{"formula": "SnAu₂MgBa", "sg": "No. 119", "xc": "SevenNet-0 (machine-learned potential)", "shear modulus (Hill average) [GPa]": 12.97, "Young's modulus (Hill average) [GPa]": 35.86, "elastic constant C11 [GPa]": 67.25, "elastic constant C12 [GPa]": 37.71, "elastic constant C13 [GPa]": 45.55, "elastic constant C33 [GPa]": 66.63}
{"formula": "BeNa₂GeSeS₃", "sg": "No. 1", "xc": "PET-MAD-S 1.6 (machine-learned potential)", "shear modulus (Hill average) [GPa]": 14.71, "Young's modulus (Hill average) [GPa]": 39.13, "highest zone-centre vibration of the computed cell [cm⁻¹]": 554.5, "energy of mixing from Na2BeGeSe4 and Na2BeGeS4 in the I-4 structure [meV/atom]": 1.149, "Poisson's ratio (Hill average)": 0.330, "longitudinal speed of sound in a polycrystal [km/s]": 4.453}
{"formula": "In₂B₂Al₃P₇", "sg": "No. 160", "xc": "PET-OMat-S+D3(BJ) (machine-learned potential)", "shear modulus (Hill average) [GPa]": 43.05, "Young's modulus (Hill average) [GPa]": 111.6, "elastic constant C11 [GPa]": 139.0, "elastic constant C12 [GPa]": 60.12, "elastic constant C13 [GPa]": 56.08, "elastic constant C33 [GPa]": 209.3}
{"formula": "AlRhRuNb", "sg": "No. 99", "xc": "PET-OMat-S (machine-learned potential)", "shear modulus (Hill average) [GPa]": 72.30, "Young's modulus (Hill average) [GPa]": 194.1, "elastic constant C11 [GPa]": 276.2, "elastic constant C12 [GPa]": 152.4, "elastic constant C13 [GPa]": 180.8, "elastic constant C33 [GPa]": 271.3}